Computed values

Q: What does r2SCAN give for Rb<sub>2</sub>V<sub>2</sub>Ga<sub>2</sub>O<sub>7</sub> in Imm2?
A: The net magnetic moment is 0.00 μB per formula unit.

Q: What does r2SCAN+U give for CoRuO2(BO3) in P21/c?
A: The total magnetization per formula unit is 1.00 μ_B.

Task: estimate the r2SCAN result for CaAg<sub>4</sub>MgO<sub>4</sub> in C222<sub>1</sub>.
Answer: net moment 0.00 μB/formula unit

Task: estimate the r2SCAN+rVV10 result for manganese diselenide in R-3m.
Answer: magnetic moment per formula unit 3.0 μB

Task: estimate the r2SCAN result for Nb<sub>3</sub>V<sub>8</sub>Al in P3m1.
Answer: total magnetic moment 0.00 μB per formula unit

Task: estimate the BEEF-vdW result for Co<sub>2</sub>FeGa in Fm-3m.
Answer: total spin moment 5.06 μB/formula unit

Task: estimate the PBE+U result for LaGd<sub>3</sub>O<sub>4</sub>Cl<sub>4</sub> in Amm2.
Answer: total magnetization per formula unit 0.00 μ_B

Task: estimate the r2SCAN result for MgB2ON2 in Cmc21.
Answer: net moment per formula unit 0.00 μB

Q: What does PBEsol give for Ag<sub>3</sub>VSe<sub>4</sub> in Imm2?
A: The total magnetization per formula unit is 0.46 μ_B.

Q: What does r2SCAN+rVV10 give for LiCaBiTe in P4/nmm?
A: The magnetic moment per formula unit is 0.00 μB.

Q: What does MGGAC give for NiAgB<sub>2</sub>Cl<sub>8</sub> in P-3m1 (remark: another spin order may be lower)?
A: The total magnetic moment is 1.00 μB per formula unit.

Task: estimate the HSE06+D3 result for tungsten disulphide in P6<sub>3</sub>/mmc.
Answer: total spin moment 0.00 μB/formula unit